Simulation summary

Compound, Space group, Functional, Result
Li6NBr3, Ibca, r²SCAN, conventional cell volume 2963 Å³; number of atoms in the cell 160
Hf-Zr-Ta-Ti compound Hf2ZrTaTi8, C2/m, GGA-PBEsol, conventional cell volume 432.5 Å³; number of formula units Z 2
Ga24PdB7N32, P1, r²SCAN, conventional cell volume (Z = 1) 658.6 Å³
Rh4HfSc3SbTe3, P-42m, r2SCAN+rVV10, conventional cell volume 245.2 Å³; number of atoms in the cell 12